## Ag-alloyed Au3In (Ag site fraction 5/18 on the Au sublattice)
r²SCAN results
volume change on formation from the elements: -6.55 %
formation energy (E_form): -0.1534 eV/atom
signed distance to the convex hull of competing phases (negative if stable): -0.0133 eV/atom

## Cu-alloyed FeSn (Cu site fraction 3/12 on the Fe sublattice)
r²SCAN results
volume change on formation from the elements: -5.53 %
formation energy (E_form): 0.0367 eV/atom
signed distance to the convex hull of competing phases (negative if stable): 0.050 eV/atom